CaSnP2 (space group I-42d) by r2SCAN+rVV10 -> total spin moment 0.00 μB/formula unit
MoTiS₃Te (space group P3m1) by PBE+D3(BJ) -> total spin moment 0.28 μB/formula unit
Fe7Co2 (space group P-3m1) by r2SCAN -> total spin moment 22.11 μB/formula unit
LiNbN₂ (space group Pnma) by r2SCAN -> total spin moment 0.00 μB/formula unit
La₂Pt₃Ge (space group Pmm2) by r2SCAN -> total spin moment 0.00 μB/formula unit
YCrFeGe₂ (space group I-4m2) by r2SCAN -> total spin moment 0.00 μB/formula unit
LaAlSi (space group P-6m2) by r2SCAN -> total spin moment 0.00 μB/formula unit
Sn₄TeSe₃ (space group Pm) by optB86b-vdW -> total spin moment 0.00 μB/formula unit
LiY2RuO6 (space group C2/m) by r2SCAN (remark: another spin order may be lower) -> total spin moment 3.0 μB/formula unit
Rb₃Li(O₂)₄ (space group I4/mmm) by r2SCAN (remark: the magnetic order is undecided) -> total spin moment 4.00 μB/formula unit
LiMn₂O₄ (lithium manganese oxide) (space group I4₁/amd) by r2SCAN -> total spin moment 0.00 μB/formula unit
Ba₃W₂O₉ (space group R-3c) by HSE06 -> total spin moment 0.00 μB/formula unit
PbTi₂O₆ (space group C2/m) by r2SCAN+rVV10 -> total spin moment 0.00 μB/formula unit
SrAgSb (space group P63/mmc) by r2SCAN -> total spin moment 0.00 μB/formula unit
TlHoTe₂ (space group R-3m) by r2SCAN+rVV10 (remark: 4f moments left out) -> total spin moment 0.00 μB/formula unit
Mg₁₃Ni₄VO₁₈ (space group P4/nmm) by r2SCAN+U (remark: the magnetic order is undecided) -> total spin moment 0.00 μB/formula unit